DFT results

ordered AlP0.5As0.5 (P-4m2) was studied in RPBE, where its cell volume V equals 90.34 Å³, its number of atoms in the cell equals 4 and its volume per atom equals 22.59 Å³. CaFe2Si4O12 (C2) was studied in r2SCAN+U, where its volume of the conventional unit cell equals 431.3 Å³ and its number of atoms in the cell equals 38. Si3Sb4 (P63/m) was studied in PBE, where its conventional cell volume (Z = 2) equals 460.2 Å³. Within PBEsol, ordered Zn0.75Cd0.25Te0.25Se0.5S0.25 (Cm) is found to have a unit cell volume of 388.3 Å³, a number of atoms in the cell of 16 and a volume per atom of 24.27 Å³. Cd2Zn2Se2TeS (P3) was studied in Stillinger-Weber (force field), where its unit cell volume equals 618.2 Å³ and its number of atoms in the cell equals 24. intermetallic MgZrRuRh (P4/nmm) was studied in PBEsol, where its conventional cell volume (Z = 2) equals 127.0 Å³. the thallium zirconium oxide Tl2ZrO3 (Cmcm) was studied in r2SCAN, where its conventional cell volume (24 atoms) equals 552.5 Å³. Within PBEsol, the gallium aluminum antimonide Ga5AlSb6 (P3m1) is found to have a cell volume V of 344.1 Å³ and a number of atoms in the cell of 12. PtAu2 (I4/mmm) was studied in EAM (force field), where its volume of the conventional unit cell equals 98.39 Å³ and its number of atoms in the cell equals 6. Ti2RuZn (P4/mmm) was studied in r2SCAN, where its unit cell volume equals 59.24 Å³, its number of atoms in the cell equals 4 and its volume per atom equals 14.81 Å³. Within HISS, ordered MnRu2Al1.5In1.5 (I4/mmm) is found to have a unit cell volume (24 atoms) of 376.6 Å³. Within r2SCAN, La8Sn2Si (C2/m) is found to have a unit cell volume (Z = 2) of 707.7 Å³ and a volume per atom of 32.17 Å³. Within mBEEF, intermetallic La2ScSn2 (Immm) is found to have a conventional cell volume (Z = 2) of 302.3 Å³. intermetallic Rh5AgIn6 (Pmmm) was studied in r2SCAN+rVV10, where its unit cell volume (12 atoms) equals 201.0 Å³ and its volume per atom equals 16.75 Å³. Within MEAM (force field), Ag5Cu (Amm2) is found to have a cell volume (Z = 2) of 192.5 Å³ and a volume per atom of 16.04 Å³. the copper gold selenide CuAu5Se3 (P4/nmm) was studied in r2SCAN+rVV10, where its cell volume (Z = 2) equals 333.0 Å³.